Simulation summary

With r²SCAN, we obtain for Y12FeCo4Pb (Immm) a conventional cell volume (Z = 2) of 905.4 Å³. Calculations on dicalcium silicate (Ca2SiO4) (P21/m) with r²SCAN yield a conventional cell volume (14 atoms) of 183.1 Å³ and a volume per atom of 13.08 Å³. With r²SCAN, we obtain for InS (P31m) a conventional cell volume of 310.0 Å³ and a number of atoms in the cell of 12. With r2SCAN+rVV10, we obtain for Sc2Si2Te3Se2S (P1) a conventional cell volume of 272.9 Å³, a number of formula units Z of 1 and a volume per atom of 27.29 Å³. Calculations on La4PS7 (P-4m2) with SevenNet-0 (machine-learned potential) yield a conventional cell volume (Z = 1) of 270.4 Å³. Calculations on B2 NiSi (Pm-3m) with GGA-PBE yield a conventional cell volume (2 atoms) of 22.86 Å³. With r²SCAN, we obtain for Zr2CuSi (P4/mbm) a conventional cell volume of 563.8 Å³ and a number of formula units Z of 8. Calculations on TiPt (I41/amd) with GGA-PBE yield a conventional cell volume (Z = 4) of 124.9 Å³. With HSE, we obtain for H8Zn3P2O12 (P21/c) a conventional cell volume of 458.2 Å³ and a number of formula units Z of 2. Calculations on Y2Zr3Sn4 (P21/c) with r²SCAN yield a conventional cell volume of 445.1 Å³ and a number of formula units Z of 2. Calculations on MgTaPt2 (P4/mmm) with GGA-PBEsol yield a conventional cell volume (Z = 1) of 62.62 Å³. Calculations on TiTaWPt (F-43m) with EAM (force field) yield a conventional cell volume (Z = 4) of 274.1 Å³ and a volume per atom of 17.13 Å³. Calculations on Cs5K2Fe2F11 (I4mm) with r2SCAN+U yield a conventional cell volume of 820.8 Å³, a number of formula units Z of 2 and a volume per atom of 20.52 Å³. With GGA-PBE, we obtain for Heusler Co2TiAl (Fm-3m) a conventional cell volume (Z = 4) of 198.4 Å³ and a volume per atom of 12.40 Å³. With optB86b-vdW, we obtain for YbAl2 (Fd-3m) a conventional cell volume of 478.3 Å³, a number of atoms in the cell of 24 and a volume per atom of 19.93 Å³. Calculations on La2TaNb3Au4 (C222) with SG4 yield a conventional cell volume of 423.3 Å³ and a number of formula units Z of 2. Calculations on BaSrLi2Bi2Te6 (Pm) with GGA-PBEsol yield a conventional cell volume of 391.8 Å³ and a number of atoms in the cell of 12. With HSE, we obtain for YNi2GeSb (Fmm2) a conventional cell volume (20 atoms) of 350.2 Å³. With r²SCAN, we obtain for YBiAl2O6 (Pmc21) a conventional cell volume (20 atoms) of 210.2 Å³. With PET-MAD-S 1.6 (machine-learned potential), we obtain for CdPtSn (F-43m) a conventional cell volume (Z = 4) of 260.5 Å³. With LDA, we obtain for Al3GaP2Sb2 (Pm) a conventional cell volume of 190.0 Å³ and a number of formula units Z of 1. With HSE, we obtain for Cd4BeSe5 (I-4) a conventional cell volume (20 atoms) of 520.6 Å³. With r2SCAN+D3(BJ), we obtain for Hf3TiSe8 (R-3m) a conventional cell volume (hexagonal axes) of 897.9 Å³ and a number of formula units Z of 3. Calculations on chalcanthite (CuSO4·5H2O) with r2SCAN0 yield a conventional cell volume of 354.1 Å³ and a number of formula units Z of 2. With r²SCAN, we obtain for LaScGe2O7 (C2) a conventional cell volume of 301.8 Å³, a number of atoms in the cell of 22 and a volume per atom of 13.72 Å³. With r²SCAN, we obtain for Cu5Pt3 (P-6m2) a conventional cell volume of 110.2 Å³ and a number of formula units Z of 1. Calculations on KInTe2 (I4/mcm) with PET-MAD-S 1.6 (machine-learned potential) yield a conventional cell volume of 560.6 Å³ and a number of atoms in the cell of 16. With PET-MAD-S 1.6 (machine-learned potential), we obtain for HfSnSe4 (Cmmm) a conventional cell volume (12 atoms) of 317.8 Å³. Calculations on NbVW (I4mm) with SevenNet-l3i5 (machine-learned potential) yield a conventional cell volume (6 atoms) of 94.88 Å³. Calculations on Ga2SeS (P1) with HSE06+D3(BJ) yield a conventional cell volume of 267.8 Å³, a number of formula units Z of 3 and a volume per atom of 22.32 Å³. Calculations on Zr3O4F4 (I-42m) with r²SCAN yield a conventional cell volume (22 atoms) of 261.1 Å³. Calculations on MgRh2Cu (C2/m) with r²SCAN yield a conventional cell volume (8 atoms) of 110.8 Å³.